At the r2SCAN level, CuCNH$_2$S$_2$ (P2$_1$2$_1$2$_1$) shows a refractive index n$_a$ (E ∥ a) of 2.541, a refractive index for polarisation parallel to the b-axis of 2.038 and a refractive index for light polarized along the c axis of 2.311.